First-principles data

## TiIr (P4/mmm, #123), ε_[001] = -2.4%, uniaxial
TPSS results
remark: doubtful
strain energy: 6.563 meV atom⁻¹